Calculated properties

| Formula | Space group | Theory | Result |
|---|---|---|---|
| Heusler Ni2ZrGa | Fm-3m | r2SCAN | conventional cell volume 222.9 Å³; number of atoms in the cell 16 |
| SrPb2TeO6 | Fm-3m, No. 225 | PBEsol | conventional cell volume (Z = 4) 606.4 Å³ |
| Ac3Mg2TcO9 | P-3m1 | r2SCAN | conventional cell volume (15 atoms) 191.5 Å³ |
| Ti4GeC2P | P-6m2, No. 187 | r2SCAN | conventional cell volume (Z = 1) 103.8 Å³ |
| Li2SrSnTe4 | I-42m | HSE06+D3 | conventional cell volume (16 atoms) 472.6 Å³; volume per atom 29.54 Å³ |
| ordered InP0.875Sb0.125 | Cm, No. 8 | PBE | conventional cell volume (32 atoms) 882.7 Å³; volume per atom 27.58 Å³ |
| lithium arsenide (Li2As) | Fm-3m, No. 225 | r2SCAN | conventional cell volume (Z = 4) 219.6 Å³ |
| Li2La2Si3O10 | I4/mmm | r2SCAN | conventional cell volume (Z = 2) 352.0 Å³ |
| Ca3La6BC2Sn3 | C2/m | PBEsol | conventional cell volume 801.4 Å³; number of formula units Z 2; volume per atom 26.71 Å³ |
| ordered CaS0.5Se0.5 | P-6m2, No. 187 | PBE | conventional cell volume 121.7 Å³; number of atoms in the cell 4 |
| intermetallic URh6Sn | P4/mmm, No. 123 | r2SCAN | conventional cell volume (Z = 1) 124.1 Å³; volume per atom 15.51 Å³ |
| FrTl2NbSe2S2 | Fmm2, No. 42 | r2SCAN+D3(BJ)-ATM | conventional cell volume (32 atoms) 1050 Å³ |
| magnesium zinc sulfide (MgZn2S3) | Cmc2_1, No. 36 | PBEsol | conventional cell volume 487.3 Å³; number of atoms in the cell 24 |
| Rb2Zn(SeO3)2 | R-3m | r2SCAN | conventional cell volume (hexagonal axes) 523.4 Å³; number of atoms in the cell 33 |
| CsHg2TlTeSe3 | P1, No. 1 | PBEsol | conventional cell volume 280.7 Å³; number of formula units Z 1; volume per atom 35.09 Å³ |
| intermetallic Nd3Th | Pm-3m, No. 221 | r2SCAN+rVV10 | conventional cell volume 135.0 Å³; number of atoms in the cell 4 |
| Ti9SbS16 | P-3m1, No. 164 | r2SCAN | conventional cell volume (26 atoms) 509.9 Å³ |
| intermetallic Nd2Rh2Al | Cmce, No. 64 | r2SCAN | conventional cell volume (20 atoms) 430.2 Å³ |
| manganese iridium gallium boride (Mn2Ir5GaB2) | P4/mbm, No. 127 | r2SCAN | conventional cell volume (20 atoms) 254.8 Å³ |
| europium sulfide (Eu3S4) | I-43d, No. 220 | revPBE | conventional cell volume 649.9 Å³; number of atoms in the cell 28 |
| TbGaAs | P-6m2 | PBEsol | conventional cell volume 62.54 Å³; number of atoms in the cell 3 |
| intermetallic Sc3Ni2Ga9 | Immm, No. 71 | r2SCAN | conventional cell volume 446.9 Å³; number of formula units Z 2 |
| LiGdHg16Be2Se20 | P-4, No. 81 | HSEsol | conventional cell volume (Z = 1) 1073 Å³ |
| intermetallic TiWTc | Cmcm, No. 63 | r2SCAN | conventional cell volume 182.9 Å³; number of atoms in the cell 12; volume per atom 15.24 Å³ |
| intermetallic BaIn3Bi3 | R-3, No. 148 | r2SCAN+rVV10 | conventional cell volume (hexagonal axes, Z = 6) 1502 Å³ |
| Al2In2AsSb3 | Cmm2, No. 35 | PBEsol | conventional cell volume 482.1 Å³; number of formula units Z 2; volume per atom 30.13 Å³ |
| GaAl3P3As | Pmm2, No. 25 | MACE-MPA-0 (machine-learned potential) | conventional cell volume (8 atoms) 170.9 Å³; volume per atom 21.36 Å³ |
| intermetallic NbFeGa2 | Pbam, No. 55 | r2SCAN | conventional cell volume (48 atoms) 711.4 Å³ |
| cesium copper arsenide (Cs5CuAs2) | R-3m, No. 166 | r2SCAN | conventional cell volume (hexagonal axes, Z = 3) 942.4 Å³ |
| Cd7Se5Te2 | R3m, No. 160 | PET-OMat-S+D3(BJ) (machine-learned potential) | conventional cell volume (hexagonal axes) 1274 Å³; number of atoms in the cell 42 |
| intermetallic Hf6Rh3Au4Sn7 | R3, No. 146 | r2SCAN | conventional cell volume (hexagonal axes) 1355 Å³; number of atoms in the cell 60; volume per atom 22.59 Å³ |
| lead zirconium ruthenium oxide (Pb2ZrRuO6) | Fm-3m, No. 225 | MACE-MPA-0 (machine-learned potential) | conventional cell volume 550.1 Å³; number of atoms in the cell 40 |